Task: estimate the r2SCAN+rVV10 result for amorphous 41.8In2O3·42.6HfO2·15.6SnO2 (remark: a learned potential made the glass).
Answer: electronic dielectric constant 4.32 and static dielectric constant 18.1

Q: What does r2SCAN+rVV10 give for amorphous 63Ta2O5·37La2O3 (remark: a learned potential made the glass)?
A: The electronic dielectric constant is 4.22 and the static dielectric constant is 21.0.

Task: estimate the r2SCAN+rVV10 result for a-Ge36Se42S22 (remark: a learned potential made the glass).
Answer: electronic dielectric constant 6.01 and static dielectric constant 8.99

Task: estimate the r2SCAN+rVV10 result for amorphous Ti60Zr40 oxide (remark: a learned potential made the glass).
Answer: electronic dielectric constant 5.25 and static dielectric constant 27.5

Q: What does r2SCAN+rVV10 give for a-As45Se38S17 (remark: a learned potential made the glass)?
A: The electronic dielectric constant is 7.98 and the static dielectric constant is 10.7.

Task: estimate the r2SCAN+rVV10 result for amorphous 83HfO2·17SiO2 (remark: a learned potential made the glass).
Answer: electronic dielectric constant 4.06 and static dielectric constant 16.9

Q: What does r2SCAN+rVV10 give for a-Hf0.62Y0.2Mg0.18O1.047N0.449 (remark: a learned potential made the glass)?
A: The electronic dielectric constant is 4.87 and the static dielectric constant is 20.9.

Task: estimate the r2SCAN+rVV10 result for amorphous Si94La6 oxynitride with 35% N (remark: a learned potential made the glass).
Answer: electronic dielectric constant 2.87 and static dielectric constant 6.37

Q: What does r2SCAN+rVV10 give for amorphous 20.8B2O3·18.1Y2O3·33.3ZrO2·27.8SiO2 (remark: a learned potential made the glass)?
A: The electronic dielectric constant is 3.30 and the static dielectric constant is 11.7.

Task: estimate the r2SCAN+rVV10 result for amorphous 90SiO2·10MgO (remark: a learned potential made the glass).
Answer: electronic dielectric constant 2.23 and static dielectric constant 4.47

Q: What does r2SCAN+rVV10 give for amorphous 70.5ZrO2·13.6Nb2O5·15.9HfO2 (remark: a learned potential made the glass)?
A: The electronic dielectric constant is 4.79 and the static dielectric constant is 24.4.

Q: What does r2SCAN+rVV10 give for amorphous 86.4SiO2·13.6P2O5 (remark: a learned potential made the glass)?
A: The electronic dielectric constant is 2.22 and the static dielectric constant is 4.36.